Simulation summary

Task: estimate the DFT (r2SCAN) result for hexagonal VAu₃ intermetallic (#194) (remark: not the ground state).
Answer: cell volume 136.5 Å³ and number of formula units Z 2

Q: What does DFT (r2SCAN) give for tetragonal SrAg₂In₂ intermetallic (#139)?
A: The cell volume (Z = 2) is 259.2 Å³.

Q: What does r²SCAN+rVV10 give for FeGeTe3 (P21/m)?
A: The cell volume (10 atoms) is 257.8 Å³ and the volume per atom is 25.78 Å³.

Q: What does r²SCAN+rVV10 give for monoclinic NaSn₈Ge₂₂MoTe₃₂ (#8)?
A: The cell volume is 3667 Å³, the number of atoms in the cell is 128 and the volume per atom is 28.65 Å³.

Task: estimate the PET-OMat-S (machine-learned potential) result for rhombohedral ordered Sn₀.₂Ge₀.₂Si₀.₆ (#160).
Answer: cell volume (hexagonal axes) 717.1 Å³ and number of atoms in the cell 30

Task: estimate the DFT (r2SCAN) result for monoclinic AcBeThN₃ (actinium beryllium thorium nitride) (#11).
Answer: cell volume 192.6 Å³ and number of atoms in the cell 12

Q: What does PET-OMAD-S (machine-learned potential) give for zinc-blende ZnS (F-43m)?
A: The cell volume is 153.8 Å³, the number of atoms in the cell is 8 and the volume per atom is 19.22 Å³.

Task: estimate the EAM (force field) result for trigonal Ti₃Co₄Ag intermetallic (#156).
Answer: cell volume (Z = 1) 115.6 Å³ and volume per atom 14.45 Å³

Task: estimate the DFT-PBEsol result for tetragonal Au₂AgPdIn₂ intermetallic (#115).
Answer: cell volume 124.4 Å³ and number of atoms in the cell 6

Task: estimate the r²SCAN+rVV10 result for tetragonal RuPt intermetallic (#123).
Answer: cell volume (Z = 1) 28.42 Å³ and volume per atom 14.21 Å³

Q: What does DFT-PBE give for ZrSiO4 (Imm2)?
A: The cell volume (Z = 4) is 583.5 Å³.

Q: What does DFT (r2SCAN) give for monoclinic Sr₃Pt₄In₇ intermetallic (#12)?
A: The cell volume is 660.2 Å³ and the number of atoms in the cell is 28.

Task: estimate the HSE06+D3(BJ) result for orthorhombic InAlS₃ (indium aluminum sulfide) (#36).
Answer: cell volume (20 atoms) 427.2 Å³

Task: estimate the AM05 result for tetragonal CaIn₂Sn intermetallic (#123).
Answer: cell volume 102.4 Å³ and number of formula units Z 1

Q: What does DFT-PBEsol give for tetragonal W₂IrCu intermetallic (#139)?
A: The cell volume (Z = 2) is 113.6 Å³ and the volume per atom is 14.20 Å³.

Task: estimate the r²SCAN+SOC result for hexagonal LiZnGe (lithium zinc germanide) (#194).
Answer: cell volume 96.28 Å³ and number of formula units Z 2

Task: estimate the AM05 result for tetragonal Ba₃Sr₅ intermetallic (#139) (remark: doubtful: it relaxed to a cell whose proportions differ from the given one's by over 8%).
Answer: cell volume 794.9 Å³ and number of formula units Z 2

Q: What does DFT-PBEsol give for monoclinic Sn₄Ge₃ (tin germanide) (#12)?
A: The cell volume is 336.9 Å³ and the number of atoms in the cell is 14.

Q: What does DFT-PBEsol give for NiAuPd2In2 (P3m1)?
A: The cell volume is 95.70 Å³, the number of formula units Z is 1 and the volume per atom is 15.95 Å³.

Task: estimate the r²SCAN+rVV10 result for K2PbInBr5 (Cmc21).
Answer: cell volume 1360 Å³, number of atoms in the cell 36 and volume per atom 37.79 Å³

Task: estimate the DFT (r2SCAN) result for FeCoAl3 (P4mm).
Answer: cell volume (Z = 2) 120.8 Å³

Task: estimate the GFN1-xTB (tight binding) result for monoclinic Ga₃PAs₂ (#8).
Answer: cell volume 281.5 Å³, number of atoms in the cell 12 and volume per atom 23.46 Å³

Q: What does DFT (r2SCAN) give for tetragonal SrPd₂In₂ intermetallic (#139)?
A: The cell volume is 240.9 Å³ and the number of formula units Z is 2.

Q: What does r²SCAN+rVV10 give for Y6Te3Se2S (C2/m)?
A: The cell volume (Z = 2) is 619.2 Å³.

Task: estimate the r²SCAN+rVV10 result for orthorhombic CsAgI₂ (cesium silver iodide) (#63).
Answer: cell volume 637.0 Å³, number of formula units Z 4 and volume per atom 39.81 Å³

Q: What does HSEsol give for chalcopyrite-type ZnSnSb₂?
A: The cell volume is 490.1 Å³ and the number of formula units Z is 4.

Q: What does hybrid DFT (HSE06) give for cubic Rb₂AgRhF₆ (rubidium silver rhodium fluoride) (#225)?
A: The cell volume is 676.0 Å³ and the number of formula units Z is 4.

Q: What does r²SCAN+rVV10 give for CoPdAg2In (P3m1)?
A: The cell volume (5 atoms) is 89.61 Å³.

Q: What does DFT-PBE give for trigonal Si₂CGe (#156)?
A: The cell volume (8 atoms) is 124.2 Å³ and the volume per atom is 15.52 Å³.

Q: What does r²SCAN+U+rVV10 give for monoclinic KTiVCl₆ (potassium titanium vanadium chloride) (#15)?
A: The cell volume is 956.5 Å³, the number of atoms in the cell is 36 and the volume per atom is 26.57 Å³.

Q: What does DFT-PBE give for tetragonal IrPd intermetallic (#123)?
A: The cell volume (Z = 1) is 29.63 Å³.

Q: What does LAK give for orthorhombic CsCdAuS₂ (cesium cadmium gold sulfide) (#67)?
A: The cell volume (Z = 4) is 602.2 Å³.